DFT results

According to r²SCAN, cubic ScMgPdGa (space group F-43m, no. 216) has a bulk elastic modulus of 93 GPa.
At the r²SCAN level, orthorhombic IrGa2Ge (space group Cmcm, no. 63) shows a bulk elastic modulus of 130 GPa.
At the r2SCAN+rVV10 level, orthorhombic Sr2BiO4 (space group Pbam, no. 55) shows a bulk elastic modulus of 103 GPa.
According to r2SCAN+rVV10, orthorhombic La2SnBi (space group Cmcm, no. 63) has a bulk elastic modulus of 55 GPa.
According to r2SCAN+rVV10, rhombohedral Bi10Se3 (space group R-3m, no. 166) has a bulk elastic modulus of 37 GPa.
According to r2SCAN+rVV10, trigonal BiSbTe2 (space group P3m1, no. 156) has a bulk elastic modulus of 29 GPa.
According to r2SCAN+U, monoclinic Fe3O2(BO3) (space group P2/m, no. 10) has a bulk elastic modulus of 175 GPa.
At the PBEsol level, cubic MnZn12 (space group Im-3, no. 204) shows a bulk elastic modulus of 88 GPa.